With G0W0@r²SCAN, we obtain for orthorhombic SbB5O8F2 [#36] a lowest direct r2SCAN+G0W0 bandgap of 7.77 eV and a ΔEg (direct minus fundamental, G0W0 from r²SCAN) of 0.00 eV.